Formula, Space group, Method, Remark, Result
HfGe, P63/mmc, MACE-MPA-0 (machine-learned potential), doubtful: it relaxed to a cell whose proportions differ from the given one's by over 8%, unit cell volume (Z = 2) 79.56 Å³
YRhZn3, P21/m, DFT (r2SCAN), -, cell volume (Z = 2) 169.1 Å³; volume per atom 16.91 Å³
InAl3SbAs3, Pmm2, hybrid DFT (HSE06), -, conventional cell volume 205.7 Å³; number of formula units Z 1
K3Nb2AsSe11, Cc, PBE+D3, -, unit cell volume (Z = 4) 1821 Å³
K2TlRuF6, Fm-3m, MACE-MPA-0 (machine-learned potential), -, cell volume 780.3 Å³; number of atoms in the cell 40; volume per atom 19.51 Å³
Sr2Pt2GaGe, P4mm, DFT (r2SCAN), -, unit cell volume 144.5 Å³; number of atoms in the cell 6; volume per atom 24.08 Å³
Pd2TeSeS2, P1, DFT (r2SCAN), -, cell volume V (24 atoms) 552.5 Å³
PtTi2O6, C2/c, DFT (r2SCAN), -, cell volume (Z = 4) 418.7 Å³; volume per atom 11.63 Å³
Be2CuGaSe4, I-42m, PET-OMAD-S (machine-learned potential), -, unit cell volume (Z = 2) 305.1 Å³
TlGa2TeCl5, P-1, HSEsol, -, cell volume V (Z = 2) 601.7 Å³; volume per atom 33.43 Å³
SrAgO2, P4/mmm, DFT (PBEsol), -, volume of the unit cell 58.03 Å³; number of atoms in the cell 4
Cu5Ir, Cmmm, N12, -, volume of the conventional unit cell 144.7 Å³; number of atoms in the cell 12
Ir2B3, C2/m, DFT (PBE), -, unit cell volume 204.2 Å³; number of atoms in the cell 20
AuAlF8, Pccn, r²SCAN+rVV10, -, cell volume V 507.6 Å³; number of formula units Z 4
CaSnS2, P4/mmm, DFT (r2SCAN), -, unit-cell volume 95.61 Å³; number of formula units Z 1
CuNiO2, I41/amd, HSEsol, -, cell volume 145.1 Å³; number of atoms in the cell 16
Gd4Pt5, P-62m, DFT (PBE), -, unit cell volume (9 atoms) 196.1 Å³
InAl2GaAs2P2, Pmm2, DFT (r2SCAN), -, unit cell volume (8 atoms) 182.4 Å³; volume per atom 22.80 Å³
In2GaAs3, Cmc21, r²SCAN+rVV10, -, cell volume V (Z = 4) 626.6 Å³
LaPdCuZn, R3m, hybrid DFT (HSE06), -, unit cell volume (hexagonal axes) 245.5 Å³; number of formula units Z 3; volume per atom 20.46 Å³
Hf2VPb, P4/mmm, revTPSS, -, cell volume (Z = 1) 78.86 Å³
AgSn3Te4, P2/c, r²SCAN+rVV10, -, cell volume (16 atoms) 470.1 Å³; volume per atom 29.38 Å³
RbCuF4, I4/mcm, DFT (r2SCAN), -, unit-cell volume (Z = 4) 345.4 Å³
Ca4Co2NiPtN4, Fmmm, DFT-LDA, -, volume of the conventional unit cell 686.9 Å³; number of atoms in the cell 48
Zn5SeTe4, I-4, MACE-MPA-0 (machine-learned potential), -, conventional cell volume 569.9 Å³; number of formula units Z 2
pirquitasite (Ag2ZnSnS4), I-4, SevenNet-l3i5 (machine-learned potential), -, unit cell volume 379.0 Å³; number of atoms in the cell 16; volume per atom 23.68 Å³
Rb4IF3, Pm-3m, PET-OMAD-S (machine-learned potential), -, volume of the conventional unit cell 259.4 Å³; number of formula units Z 1
BaAu5, P6/mmm, DFT (r2SCAN), doubtful, cell volume V (6 atoms) 139.4 Å³
CsCl-type TlBr, Pm-3m, r²SCAN0, -, conventional cell volume 63.92 Å³; number of formula units Z 1
hcp Pb, P63/mmc, EAM (force field), -, volume of the unit cell (2 atoms) 60.86 Å³
InSnBi, I4mm, PBEsol+D3, -, conventional cell volume (6 atoms) 160.6 Å³
Dy12Ge5S28, P1, r²SCAN+rVV10, -, cell volume 948.1 Å³; number of formula units Z 1; volume per atom 21.07 Å³